Simulation summary

Te-Sb-Ge-Si glass (28 at.% Sb, 22 at.% Ge and 20 at.% Si, balance Te)
functional: r2SCAN+rVV10
remark: a learned potential made the glass; this method failed its lab check; its conductivities tend to be low
Allen–Feldman thermal conductivity κAF at T = 100 K: 0.143 W/m-K
Allen–Feldman thermal conductivity κAF at T = 150 K: 0.151 W/m-K
Allen–Feldman thermal conductivity κAF at T = 200 K: 0.154 W/m-K
Allen–Feldman thermal conductivity κAF at T = 250 K: 0.155 W/m-K
Allen–Feldman thermal conductivity κAF at T = 400 K: 0.157 W/m-K
Allen–Feldman thermal conductivity κAF at T = 500 K: 0.157 W/m-K

Si₃₀.₉Ba₈.₂Mg₃.₉O₂₃.₄N₃₃.₇ glass
functional: r2SCAN+rVV10
remark: a learned potential made the glass; this method failed its lab check; its conductivities tend to be low
Allen–Feldman thermal conductivity κAF at T = 100 K: 0.332 W/m-K
Allen–Feldman thermal conductivity κAF at T = 150 K: 0.495 W/m-K
Allen–Feldman thermal conductivity κAF at T = 200 K: 0.616 W/m-K
Allen–Feldman thermal conductivity κAF at T = 250 K: 0.705 W/m-K
Allen–Feldman thermal conductivity κAF at T = 400 K: 0.863 W/m-K
Allen–Feldman thermal conductivity κAF at T = 500 K: 0.918 W/m-K

titanium hafnium yttrium oxide glass (Ti₀.₆₅Hf₀.₂₅Y₀.₁O₁.₉₅)
functional: r2SCAN+rVV10
remark: a learned potential made the glass; this method failed its lab check; its conductivities tend to be low
Allen–Feldman thermal conductivity κAF at T = 100 K: 0.440 W/m-K
Allen–Feldman thermal conductivity κAF at T = 150 K: 0.642 W/m-K
Allen–Feldman thermal conductivity κAF at T = 200 K: 0.794 W/m-K
Allen–Feldman thermal conductivity κAF at T = 250 K: 0.904 W/m-K
Allen–Feldman thermal conductivity κAF at T = 400 K: 1.09 W/m-K
Allen–Feldman thermal conductivity κAF at T = 500 K: 1.14 W/m-K

zirconium lanthanum silicon hafnium oxide glass (Zr₀.₃₆La₀.₂₆Si₀.₂₆Hf₀.₁₂O₁.₈₇)
functional: r2SCAN+rVV10
remark: a learned potential made the glass; this method failed its lab check; its conductivities tend to be low
Allen–Feldman thermal conductivity κAF at T = 600 K: 0.886 W/m-K

amorphous Sb42Ge22Se36
functional: r2SCAN+rVV10
remark: a learned potential made the glass; this method failed its lab check; its conductivities tend to be low
Allen–Feldman thermal conductivity κAF at T = 600 K: 0.164 W/m-K

Se-Te-Ga glass (14 at.% Te and 12 at.% Ga, balance Se)
functional: r2SCAN+rVV10
remark: a learned potential made the glass; this method failed its lab check; its conductivities tend to be low
Allen–Feldman thermal conductivity κAF at T = 600 K: 0.147 W/m-K

Se-Ge glass (8 at.% Ge, balance Se)
functional: r2SCAN+rVV10
remark: a learned potential made the glass; this method failed its lab check; its conductivities tend to be low
Allen–Feldman thermal conductivity κAF at T = 100 K: 0.120 W/m-K
Allen–Feldman thermal conductivity κAF at T = 150 K: 0.126 W/m-K
Allen–Feldman thermal conductivity κAF at T = 200 K: 0.128 W/m-K
Allen–Feldman thermal conductivity κAF at T = 250 K: 0.129 W/m-K
Allen–Feldman thermal conductivity κAF at T = 400 K: 0.131 W/m-K
Allen–Feldman thermal conductivity κAF at T = 500 K: 0.131 W/m-K

amorphous Hf75Si25 oxynitride with 16% N
functional: r2SCAN+rVV10
remark: a learned potential made the glass; this method failed its lab check; its conductivities tend to be low
Allen–Feldman thermal conductivity κAF at T = 600 K: 0.860 W/m-K

Te-Ge glass (47 at.% Ge, balance Te)
functional: r2SCAN+rVV10
remark: a learned potential made the glass; this method failed its lab check; its conductivities tend to be low
Allen–Feldman thermal conductivity κAF at T = 600 K: 0.169 W/m-K

aluminum barium oxide glass (Al₀.₆₈Ba₀.₃₂O₁.₃₄)
functional: r2SCAN+rVV10
remark: a learned potential made the glass; this method failed its lab check; its conductivities tend to be low
Allen–Feldman thermal conductivity κAF at T = 100 K: 0.350 W/m-K
Allen–Feldman thermal conductivity κAF at T = 150 K: 0.489 W/m-K
Allen–Feldman thermal conductivity κAF at T = 200 K: 0.588 W/m-K
Allen–Feldman thermal conductivity κAF at T = 250 K: 0.659 W/m-K
Allen–Feldman thermal conductivity κAF at T = 400 K: 0.777 W/m-K
Allen–Feldman thermal conductivity κAF at T = 500 K: 0.815 W/m-K

Si₂₆.₇Ca₁₃.₈O₄₄N₁₅.₅ glass
functional: r2SCAN+rVV10
remark: a learned potential made the glass; this method failed its lab check; its conductivities tend to be low
Allen–Feldman thermal conductivity κAF at T = 100 K: 0.446 W/m-K
Allen–Feldman thermal conductivity κAF at T = 150 K: 0.624 W/m-K
Allen–Feldman thermal conductivity κAF at T = 200 K: 0.746 W/m-K
Allen–Feldman thermal conductivity κAF at T = 250 K: 0.832 W/m-K
Allen–Feldman thermal conductivity κAF at T = 400 K: 0.980 W/m-K
Allen–Feldman thermal conductivity κAF at T = 500 K: 1.03 W/m-K

Se-Sb-Te-Ge glass (29 at.% Sb, 10 at.% Te and 8 at.% Ge, balance Se)
functional: r2SCAN+rVV10
remark: a learned potential made the glass; this method failed its lab check; its conductivities tend to be low
Allen–Feldman thermal conductivity κAF at T = 100 K: 0.142 W/m-K
Allen–Feldman thermal conductivity κAF at T = 150 K: 0.149 W/m-K
Allen–Feldman thermal conductivity κAF at T = 200 K: 0.153 W/m-K
Allen–Feldman thermal conductivity κAF at T = 250 K: 0.154 W/m-K
Allen–Feldman thermal conductivity κAF at T = 400 K: 0.156 W/m-K
Allen–Feldman thermal conductivity κAF at T = 500 K: 0.156 W/m-K